{"formula": "dhcp Al", "sg": "P63/mmc", "xc": "r²SCAN", "cell volume [Å³]": 63.63, "number of atoms in the cell": 4, "volume per atom [Å³]": 15.91}
{"formula": "orthorhombic SnBaN2", "sg": "P212121", "xc": "r2SCAN+rVV10", "cell volume [Å³]": 291.4, "number of formula units Z": 4}
{"formula": "rhombohedral NbTaNa2O6", "sg": "R3", "xc": "r²SCAN", "cell volume (hexagonal axes, 30 atoms) [Å³]": 356.7}
{"formula": "tetragonal Rh5CoMg2B2", "sg": "P4/mbm", "xc": "r²SCAN", "cell volume [Å³]": 251.6, "number of formula units Z": 2}
{"formula": "tetragonal Ni3B", "sg": "I-4", "xc": "r²SCAN", "cell volume [Å³]": 289.6, "number of atoms in the cell": 32, "volume per atom [Å³]": 9.050}
{"formula": "monoclinic ZrTeS4", "sg": "P2/m", "xc": "HSE06+D3", "cell volume (6 atoms) [Å³]": 144.5}
{"formula": "monoclinic Al3CuO5", "sg": "P21/c", "xc": "r²SCAN", "cell volume (Z = 8) [Å³]": 686.2}
{"formula": "trigonal SnHf3Se8", "sg": "P-3m1", "xc": "optB88-vdW", "cell volume (Z = 1) [Å³]": 315.3}
{"formula": "orthorhombic CrAg2O4", "sg": "Cmcm", "xc": "r²SCAN", "cell volume (28 atoms) [Å³]": 386.8}
{"formula": "orthorhombic MnIr5Ti2", "sg": "Amm2", "xc": "r²SCAN", "cell volume (Z = 2) [Å³]": 230.4}
{"formula": "orthorhombic NiCoSi", "sg": "Pnma", "xc": "PBEsol", "cell volume [Å³]": 125.3, "number of atoms in the cell": 12}
{"formula": "Ta3Pt", "sg": "Pm-3n", "xc": "EAM (force field)", "cell volume [Å³]": 145.0, "number of atoms in the cell": 8}
{"formula": "tetragonal Al4Pd5Ag", "sg": "P4/mmm", "xc": "PET-OMat-S (machine-learned potential)", "cell volume [Å³]": 149.5, "number of formula units Z": 1}
{"formula": "KCl", "xc": "r²SCAN", "cell volume [Å³]": 249.3, "number of formula units Z": 4}
{"formula": "hexagonal ZrBaAs2", "sg": "P63/mmc", "xc": "PET-MAD-S 1.6 (machine-learned potential)", "cell volume [Å³]": 215.0, "number of atoms in the cell": 8}
{"formula": "rhombohedral CsSb2O3Br", "sg": "R3m", "xc": "r2SCAN+rVV10", "cell volume (hexagonal axes, Z = 3) [Å³]": 544.9}
{"formula": "cubic Cu4MgGd", "sg": "F-43m", "xc": "r²SCAN", "cell volume [Å³]": 372.0, "number of formula units Z": 4, "volume per atom [Å³]": 15.50}
{"formula": "tetragonal CdLaAsO", "sg": "P4/nmm", "xc": "r²SCAN", "cell volume (8 atoms) [Å³]": 166.4}
{"formula": "orthorhombic CoMnO4H2", "sg": "Fdd2", "xc": "r2SCAN+U", "cell volume [Å³]": 499.8, "number of atoms in the cell": 64, "volume per atom [Å³]": 7.810}
{"formula": "Ga3AlSb4", "sg": "P3m1", "xc": "PBE", "cell volume (8 atoms) [Å³]": 240.8}
{"formula": "KCu2PdBr8", "sg": "P-1", "xc": "r2SCAN+rVV10", "cell volume [Å³]": 348.8, "number of formula units Z": 1}
{"formula": "TlI", "sg": "Fm-3m", "xc": "r2SCAN+rVV10", "cell volume (Z = 4) [Å³]": 336.2}
{"formula": "orthorhombic TiZrBa2O6", "sg": "Pmm2", "xc": "SevenNet-0 (machine-learned potential)", "cell volume [Å³]": 145.2, "number of formula units Z": 1}
{"formula": "C2BrNO", "sg": "P-1", "xc": "SevenNet-l3i5+D3(BJ) (machine-learned potential)", "cell volume [Å³]": 202.1, "number of atoms in the cell": 10}